Simulation summary

Formula, Symmetry, Method, Result
FeOCl-type titanium nitride iodide, -, r²SCAN+D4, cell volume (Z = 2) 126.4 Å³
Fe₄Ba₃Li₂As₆, "C2/m, no. 12", r2SCAN meta-GGA, cell volume (Z = 2) 712.5 Å³
Ba₄Te₃Se, "Pmmm, no. 47", r²SCAN+rVV10, cell volume 331.3 Å³; number of atoms in the cell 8
Mg₃GeO, "Pm3̄m, no. 221", r2SCAN meta-GGA, cell volume 74.04 Å³; number of atoms in the cell 5